First-principles data

* GeAsTe3 (P21/m): HSE06+D3 total magnetic moment 0.00 μB/formula unit
* AlCuNiMo (F4̄3m): PBEsol (remark: another spin order may be lower) magnetic moment 0.78 μB/formula unit
* TlLaF4 (P4/mmm): r2SCAN magnetic moment 0.00 μB/formula unit
* CrTiSe₂ (P3̄1m): PBEsol (remark: doubtful; another spin order may be lower) total spin moment 2.23 μB/formula unit
* AgBa₂O₄ (I4/mmm): r²SCANh total magnetic moment 0.00 μB/formula unit
* Ho₂Rb₃I₉ (P6₃/m): r²SCAN+rVV10 (remark: 4f moments left out) magnetic moment per formula unit 0.00 μB
* FeAgI₄ (I4̄): r2SCAN (remark: not the ground state) net magnetic moment 5.00 μB/formula unit
* V₂CrNaO₆ (Cmm2): r2SCAN (remark: another spin order may be lower) magnetic moment 5.0 μB per formula unit
* NbTiSi (Fmmm): r2SCAN total spin moment 0.00 μB per formula unit
* TiRuSr₂O₆ (I4/m): PBEsol net moment 1.97 μB/formula unit
* Zr4Hg2C3 (P-3m1): r2SCAN total magnetization per formula unit 0.00 Bohr magnetons
* Bi₂Pt (P3̄m1): r²SCAN+rVV10 total spin moment 0.00 μB/formula unit
* SrEuO₂ (P4/mmm): r2SCAN (remark: another spin order may be lower) net magnetic moment 7.00 μB/formula unit
* Th₂PbO₂ (I4/mmm): r2SCAN total spin moment 0.00 μB per formula unit
* VNi3 (P21/m): r2SCAN total magnetic moment 0.00 μB/formula unit
* RuScMg₂O₆ (Pc): r2SCAN total magnetic moment per formula unit 0.00 μB